Ga₂SbS₄ in P4/nnc; r2SCAN; occupied Sb 5p band center relative to the valence band maximum: -2.89 eV; 3p orbital population per S atom (occupied states): 4.6; occupied S 3p band center relative to the valence band maximum: -2.57 eV